Task: estimate the r2SCAN meta-GGA result for NiMnO<sub>3</sub> (#161).
Answer: volumetric mass density 5.81 g cm⁻³, ΔE vs. competing phases 67 meV per atom and E<sub>coh</sub> per atom 4.96 eV atom⁻¹

Q: What does r2SCAN meta-GGA give for the 193Ir Mössbauer parameters of Rh<sub>5</sub>Ir<sub>4</sub> (#139)?
A: The δ(Ir) relative to metallic Ir is 0.48 mm/s.